r2SCAN with independent particles and HSE06's gap, at 589 nm gives monoclinic Al3GaN4 (space group No. 6) a Δn at 589 nm (for hν < direct Eg) of 0.037 and a n at 589 nm (for ħω < direct Eg) of 2.08.